Simulation summary

Within r2SCAN+D3, O3-VLiO2 is found to have a longitudinal acoustic velocity (v_L) of 7.74 km s⁻¹, a transverse sound speed c_T of 4.59 km s⁻¹ and a characteristic Debye temperature Θ of 734 K.
Within r²SCAN, rock salt niobium carbide is found to have a longitudinal acoustic velocity (v_L) of 8.79 km s⁻¹.
amorphous B61Si23Y16 oxide was studied in r2SCAN+rVV10 (remark: a learned potential made the glass), where its longitudinal sound speed c_L equals 5.31 km s⁻¹ and its shear sound velocity equals 3.00 km s⁻¹.
non-crystalline Si0.41B0.34Li0.25O1.46 was studied in r2SCAN+rVV10 (remark: a learned potential made the glass), where its longitudinal sound speed c_L equals 5.35 km s⁻¹ and its shear sound velocity equals 3.19 km s⁻¹.
Measurements on W (Im-3m) find a longitudinal speed of sound of 5410 m/s (polycrystal, drawn), a transverse speed of sound of 2887 m/s (293 K, annealed) and a Debye temperature of 310 K (approximate value). W (tungsten) [Im-3m] was studied in revPBE, where its longitudinal acoustic velocity (v_L) equals 5.14 km s⁻¹, its transverse sound speed c_T equals 2.81 km s⁻¹ and its characteristic Debye temperature Θ equals 368 K.
When Si (Fd-3m) is measured, the longitudinal speed of sound is 9101 m/s, the transverse speed of sound is 5.34 km/s and the Debye temperature is 625 K (diamond, mean value). Within AM05, diamond cubic Si [Fd-3m] is found to have a longitudinal acoustic velocity (v_L) of 8.69 km s⁻¹, a transverse sound speed c_T of 5.18 km s⁻¹ and a characteristic Debye temperature Θ of 625 K.